{"formula": "AlSiP3", "sg": "Pnma", "case": "Se on P's site, site 4c at 0.11 0.25 0.09, in the growth that favours it most", "xc": "r²SCAN with HSE06 band edges", "defect formation energy of the +1 charge state for E_F at the valence band edge [eV]": 0.10, "defect formation energy of the 0 charge state for E_F at the valence band edge [eV]": 0.96, "defect formation energy of the -1 charge state for E_F at the valence band edge [eV]": 2.19}
{"formula": "Li2 Mn5 O10", "sg": "P-1", "xc": "r²SCAN+U", "net magnetic moment μ [μ_B/atom]": 0.00}
{"formula": "ordered Cd0.25Zn0.75Te", "sg": "P-43m", "xc": "r²SCAN+rVV10", "electron DOS mass m_de [mₑ]": 0.11, "N_C (300 K) [cm^-3]": 9.7e+17, "CB1–CB2 separation [eV]": 0.83, "effective mass of a hole (m*_h) [mₑ]": 0.54, "hole density-of-states effective mass [mₑ]": 1.7, "valence-band effective DOS at room temperature [cm^-3]": 5.5e+19}
{"formula": "Ge2 Ni1 Sn3 Y3", "sg": "P-62m", "xc": "DFT (r2SCAN)", "λ_dip (reflectance) [nm]": 450, "R at the reflectance dip [%]": 50}
{"formula": "BaMgRhAl2", "sg": "P4/mmm", "xc": "DFT (r2SCAN)", "principal component of the electric field gradient at the barium site [×10²¹ V/m²]": -0.95, "η_Q(Ba)": 0.00, "magnitude of the Ba quadrupole coupling constant [MHz]": 5.39, "position of the highest-frequency peak in the barium NQR spectrum [MHz]": 2.70, "principal component of the electric field gradient at the magnesium site [×10²¹ V/m²]": -4.15, "η_Q(Mg)": 0.00}
{"formula": "iridium trifluoride", "sg": "R-3c", "case": "sulfur atom occupying a fluorine lattice site (S_F)", "xc": "r²SCAN with HSE06 band edges", "number of unpaired electrons (q = +1)": 0.00, "number of unpaired electrons (q = 0)": 1, "number of unpaired electrons (q = -1)": 0.00}
{"formula": "Cl7 Se1 V3", "sg": "Cm", "xc": "hybrid DFT (HSE06)", "maximum absolute site-projected moment within V spheres [μ_B]": 1.75}
{"formula": "NaGaGe2O6", "sg": "C2/c", "case": "at 300 K", "xc": "DFT (r2SCAN)", "frequency at 50% cumulative lattice thermal conductivity [1/cm]": 66, "frequency at 90% cumulative lattice thermal conductivity [1/cm]": 206}
{"formula": "TiGa2", "sg": "I41/amd", "xc": "DFT (r2SCAN)", "absorptive part of the interband relative permittivity at 0.5 eV": 58, "absorptive part of the interband relative permittivity at 0.75 eV": 43, "absorptive part of the interband relative permittivity at 1 eV": 36, "absorptive part of the interband relative permittivity at 1.25 eV": 29, "absorptive part of the interband relative permittivity at 1.5 eV": 25, "absorptive part of the interband relative permittivity at 2 eV": 23}
{"formula": "Ba4As2S", "sg": "I-42d", "case": "electrons", "xc": "r²SCAN+SOC", "peak thermoelectric power factor per relaxation time at room temperature [×10¹⁰ W/(m K² s)]": 6.9, "peak thermoelectric power factor per relaxation time at 600 K [×10¹⁰ W/(m K² s)]": 17, "peak thermoelectric power factor per relaxation time at 900 K [×10¹⁰ W/(m K² s)]": 26}
{"formula": "NaTaO3/LaScO3 on SmScO3(001)", "xc": "a dielectric-dependent hybrid+SOC", "remark": "this method failed a lab check: barrier for electrons", "band offset CBM(LaScO3) − CBM(NaTaO3) [eV]": 2.26}
{"formula": "NaGdTiO4", "sg": "Pbcm", "xc": "DFT (r2SCAN)", "mean Bader charge on sodium atoms [e]": 0.89, "mean Bader charge on gadolinium atoms [e]": 2.14, "mean Bader charge on titanium atoms [e]": 2.27, "mean Bader charge on oxygen atoms [e]": -1.33}
{"formula": "Cr4 Pb1 S8", "sg": "F-43m", "xc": "DFT (r2SCAN)", "E_form [eV atom⁻¹]": -0.84}
{"formula": "Au1 Pt2 Te3(0001) surface", "sg": "P-3m1", "case": "5.1 Å slab", "xc": "SOGGA", "workfunction [eV]": 4.91}
{"formula": "Ir1 O6 Os2", "sg": "P4_2/mnm", "xc": "DFT (PBEsol)", "E_form [eV atom⁻¹]": -0.97}
{"formula": "amorphous TaO1.82N0.45/4H-SiC stack", "xc": "r²SCAN with hybrid band edges", "remark": "a learned potential made the glass", "band offset VBM(4H-SiC) − VBM(Ta1O1.82N0.45) [eV]": 1.088}
{"formula": "Cr1 F6 K1 Tl2", "sg": "Fm-3m", "xc": "r²SCAN+U shifted to the HSE06 gap", "refractive index in the long-wavelength limit": 1.69, "optical permittivity ε_opt": 2.85, "n(589 nm)": 1.71, "Abbe number V_d": 43, "absorption threshold for vertical transitions at α = 1 μm⁻¹ [eV]": 5.42, "computed energy difference ΔE (absorption onset minus band gap) [eV]": 0.80}
{"formula": "C1 N2 Nb2 V1", "sg": "Amm2", "case": "lattice fixed to that of TaNb2CN2", "xc": "LAK", "DOS near E_F (about ±0.2 eV) [states/eV per atom]": 0.567}
{"formula": "V6AuAl", "sg": "Pm-3", "xc": "DFT (r2SCAN)", "V–V nearest-neighbor distance [angstrom]": 2.41, "minimum vanadium–aluminum bond distance d_min [angstrom]": 2.71, "minimum vanadium–gold bond distance d_min [angstrom]": 2.72}
{"formula": "MgPd4Bi", "sg": "C2/m", "xc": "DFT (r2SCAN)", "absorptive part of the interband relative permittivity at 0.5 eV": 81, "absorptive part of the interband relative permittivity at 0.75 eV": 42, "absorptive part of the interband relative permittivity at 1 eV": 31, "absorptive part of the interband relative permittivity at 1.25 eV": 23, "absorptive part of the interband relative permittivity at 1.5 eV": 20, "absorptive part of the interband relative permittivity at 2 eV": 15}
{"formula": "Ag1 B1 Rh2", "sg": "P-3m1", "xc": "DFT (r2SCAN)", "mean Bader charge on rhodium atoms [e]": -0.14, "mean Bader charge on silver atoms [e]": 0.03, "mean Bader charge on boron atoms [e]": 0.26}
{"formula": "S5 Te1 V2 Zr1", "sg": "P3m1", "case": "lattice fixed to that of V2MoS5Te", "xc": "r²SCAN+D3(BJ)", "average nearest-neighbour interatomic distance [angstrom]": 2.432, "average Zr-site bond length (6 nearest neighbors) [angstrom]": 2.496}
{"formula": "copper aluminum diselenide", "sg": "P4_2/m", "case": "+1.5% (001) biaxial strain", "xc": "hybrid DFT (HSE06)", "remark": "doubtful: two programs disagree under PBEsol", "lowest ω_opt(Γ) (< 0 if imaginary) [1/cm]": 57.50}
{"formula": "Ga3 Pt1 Te1", "sg": "R-3m", "xc": "r²SCAN+D4", "density [g cm⁻³]": 8.01, "E_hull (compound itself excluded from the hull) [meV per atom]": 39, "density of states at the Fermi energy [per eV per atom]": 0.16}
{"formula": "Cd1 O3 Sr2", "sg": "Immm", "xc": "DFT (r2SCAN)", "remark": "without LO-TO splitting", "highest-frequency Γ mode without LO–TO splitting [1/cm]": 405}
{"formula": "Zr3Hf2S7Se3", "sg": "P3m1", "case": "on the lattice of Zr3Pt2S7Se3", "xc": "r²SCAN+D3(BJ)", "average nearest-neighbour interatomic distance [angstrom]": 2.569, "average Hf-site bond length (6 nearest neighbors) [angstrom]": 2.558}
{"formula": "La2 N3 V1", "sg": "C2/c", "xc": "DFT (r2SCAN)", "N(E_F) [per eV per atom]": 0.30}
{"formula": "Cs1 Cu1 S1 Te2 Zr1", "sg": "Cmcm", "xc": "r²SCAN+rVV10", "Te 5s electron count per atom (filled states)": 1.8, "occupied Te 5s band centre relative to the VBM [eV]": -11.38, "Te 5p electron count per atom (filled states)": 4.7, "occupied Te 5p band centre relative to the VBM [eV]": -2.76, "S 3p electron count per atom (filled states)": 4.9, "occupied S 3p band centre relative to the VBM [eV]": -3.84}
{"formula": "Fe1 Pt6 Ru1", "sg": "C2/m", "xc": "DFT (r2SCAN)", "principal component of the electric field gradient at the iron site [×10²¹ V/m²]": -1.12, "η_Q(Fe)": 0.39, "principal component of the electric field gradient at the ruthenium site [×10²¹ V/m²]": 3.01, "η_Q(Ru)": 0.67, "magnitude of the Ru quadrupole coupling constant [MHz]": 33.5, "position of the highest-frequency peak in the ruthenium NQR spectrum [MHz]": 9.36}
{"formula": "Ca1 H4 Pt1(001) surface", "sg": "Immm", "case": "10.2 Å slab", "xc": "HISS", "computed direct band gap [eV]": 2.885}
{"formula": "C1 Lu3 Sn1(111) surface", "sg": "Pm-3m", "case": "top layer half a plane of C, then Lu3Sn", "xc": "DFT (r2SCAN)", "surface energy [J/m²]": 1.71}
{"formula": "As1 In1 Te3", "sg": "C2/m", "xc": "hybrid DFT (HSE06)", "computed minimum vertical gap between the valence and conduction bands [eV]": 1.18, "computed band gap with SOC [eV]": 0.79}